Computed values

Task: estimate the r2SCAN shifted to the HSE06 gap result for orthorhombic strontium tantalum nitride (Sr5TaN5) (space group Pbcm, No. 57).
Answer: calculated onset above band gap 0.47 eV, onset of direct absorption at 10 per μm 3.18 eV, direct absorption at 589 nm 0.00 per μm and efficiency of an ideal solar cell 0.5 μm thick by direct absorption 11.6 %

Q: What does r2SCAN+U shifted to the HSE06 gap give for monoclinic sodium copper chromium chloride (NaCuCrCl6) (space group C2, No. 5)?
A: The calculated onset above band gap is 0.44 eV, the onset of direct absorption at 10 per μm is 3.80 eV, the direct absorption at 589 nm is 0.00 per μm and the efficiency of an ideal solar cell 0.5 μm thick by direct absorption is 4.2 %.

Q: What does r2SCAN shifted to the HSE06 gap give for monoclinic radium iridium oxide (Ra3IrO6) (space group C2/m, No. 12)?
A: The calculated onset above band gap is 0.34 eV, the onset of direct absorption at 10 per μm is 2.40 eV, the direct absorption at 589 nm is 0.45 per μm and the efficiency of an ideal solar cell 0.5 μm thick by direct absorption is 16.0 %.

Q: What does r2SCAN+U shifted to the HSE06 gap give for triclinic iron chromium titanium oxide (FeCr2TiO6) (space group P1, No. 1)?
A: The calculated onset above band gap is 0.09 eV, the onset of direct absorption at 10 per μm is 3.59 eV, the direct absorption at 589 nm is 0.00 per μm and the efficiency of an ideal solar cell 0.5 μm thick by direct absorption is 16.2 %.

Task: estimate the r2SCAN+rVV10 shifted to the HSE06 gap result for Na2AgAsS4 (space group I-4).
Answer: calculated onset above band gap 0.31 eV, onset of direct absorption at 10 per μm 3.00 eV, direct absorption at 589 nm 0.00 per μm and efficiency of an ideal solar cell 0.5 μm thick by direct absorption 12.7 %

Q: What does r2SCAN+U+rVV10 shifted to the HSE06 gap give for monoclinic vanadium chloride (V3Cl8) (space group C2/m, No. 12)?
A: The calculated onset above band gap is 0.03 eV, the onset of direct absorption at 10 per μm is 1.10 eV, the direct absorption at 589 nm is 0.00 per μm and the efficiency of an ideal solar cell 0.5 μm thick by direct absorption is 22.7 %.

Q: What does r2SCAN+rVV10 shifted to the HSE06 gap give for C10H15ClN4OSZn (space group P-1)?
A: The calculated onset above band gap is 0.07 eV, the onset of direct absorption at 10 per μm is 2.80 eV, the direct absorption at 589 nm is 0.00 per μm and the efficiency of an ideal solar cell 0.5 μm thick by direct absorption is 6.8 %.

Task: estimate the r2SCAN+rVV10 shifted to the HSE06 gap result for monoclinic K3ScSb2Se6 (space group C2/m, No. 12).
Answer: calculated onset above band gap 0.44 eV, onset of direct absorption at 10 per μm 2.28 eV, direct absorption at 589 nm 0.012 per μm and efficiency of an ideal solar cell 0.5 μm thick by direct absorption 13.8 %

Q: What does r2SCAN+rVV10 shifted to the HSE06 gap give for Cs2Li4BiSb (space group Pmm2)?
A: The calculated onset above band gap is 0.62 eV, the onset of direct absorption at 10 per μm is 2.27 eV, the direct absorption at 589 nm is 5.9 per μm and the efficiency of an ideal solar cell 0.5 μm thick by direct absorption is 20.5 %.